Task: estimate the HSE result for orthorhombic Sn₂HfO₆ [Pmn2₁].
Answer: total magnetic moment 0.00 μB per formula unit

Q: What does r²SCAN+rVV10 give for V4SiSe4S4 [F-43m] (remark: the magnetic order is undecided)?
A: The magnetic moment per formula unit is 0.00 μB.

Q: What does r²SCAN give for trigonal Zn₃TeSe₂ [P3m1]?
A: The M_tot is 0.00 μB per formula unit.

Q: What does GGA-PBEsol give for Cs2ZnO2 [Ibam]?
A: The net magnetic moment is 0.00 μB/formula unit.

Q: What does rev-vdW-DF2 give for monoclinic AuCuCl₄ [C2/c]?
A: The net moment is 0.00 μB/formula unit.

Task: estimate the GGA-PBE result for tetragonal Ni₅PtMn₄ [P4/mmm] (remark: another spin order may be lower).
Answer: total magnetic moment per formula unit 17.10 μB

Q: What does PBEsol+SOC give for orthorhombic Ga₄CuMnSc₂ [Amm2] (remark: other calculations of this phase find no net moment)?
A: The total magnetic moment is 2.36 μB per formula unit.

Q: What does GGA-PBE give for orthorhombic Ni₂CoFe [Pmm2] (remark: another spin order may be lower)?
A: The magnetic moment is 5.61 μB/formula unit.

Q: What does r²SCAN+rVV10 give for Na3SbTe4 [I-43m]?
A: The total magnetic moment is 0.00 μB per formula unit.

Q: What does r²SCAN+rVV10 give for hexagonal PaRbSe₃ [P6₃/mmc]?
A: The total magnetic moment per formula unit is 0.00 Bohr magnetons.

Task: estimate the r²SCAN result for monoclinic Ga₃Rh₁₀Ti₇ [Cm].
Answer: net magnetic moment 0.00 μB per formula unit

Task: estimate the r²SCAN+rVV10 result for tetragonal Zn₃Sr₂As₂O₂ [I4/mmm].
Answer: total spin moment per formula unit 0.00 μB

Task: estimate the r²SCAN+rVV10 result for V2O5 [Pnma].
Answer: magnetic moment 0.00 μB per formula unit

Q: What does HSE give for orthorhombic YNaSiO₄ [Pnma]?
A: The magnetic moment is 0.00 μB per formula unit.

Q: What does r²SCAN+rVV10 give for rhombohedral As₂Se₃ [R3]?
A: The total spin moment is 0.00 μB/formula unit.

Task: estimate the r²SCAN+rVV10 result for In2SbP [I-42d].
Answer: total magnetic moment 0.00 μB per formula unit

Q: What does r²SCAN give for Ti6CrTe [Pm-3]?
A: The magnetic moment is 0.00 μB per formula unit.

Q: What does r²SCAN+U give for tetragonal NpCs₂O₄ [I4/mmm]?
A: The magnetic moment per formula unit is 0.00 μB.

Task: estimate the GGA-PBEsol result for orthorhombic InAuCo [Imma] (remark: another spin order may be lower).
Answer: total spin moment 0.96 μB/formula unit

Task: estimate the r²SCAN+rVV10 result for orthorhombic BaSi₂O₅ [Pmn2₁].
Answer: total spin moment 0.00 μB/formula unit

Q: What does GGA-PBE give for tetragonal Pd₄Ge [I4/m]?
A: The magnetic moment per formula unit is 0.00 μB.

Task: estimate the GGA-PBEsol result for hexagonal CrNiP [P6̄2m] (remark: doubtful).
Answer: total magnetic moment 0.83 μB/formula unit

Task: estimate the r²SCAN+rVV10 result for tetragonal MgAg₂SiTe₄ [I4̄].
Answer: magnetic moment per formula unit 0.00 μB

Q: What does r²SCAN give for Sr2HfFeO6 [Fm-3m] (remark: doubtful; other calculations of this phase find no net moment)?
A: The total spin moment per formula unit is 2.0 μB.